DFT results

With r2SCAN+rVV10, we obtain for TaNi2Sb2 (Pnma) a g(E_F) of 0.50 per eV per atom.
Calculations on NiNb3Se6 (P6322) with r2SCAN yield a largest sphere-integrated spin magnetic moment of 1.14 Bohr magnetons, a mean spin splitting ⟨ΔE_s⟩ of the filled bands (topmost 1 eV) of 0.028 eV, an average spin splitting in the lowest 1 eV of unoccupied states of 0.011 eV, a largest transport spin polarization of 0.0 % and an energy change from the most favourable altermagnetic order to the most favourable competing order of 7.1 meV per magnetic atom.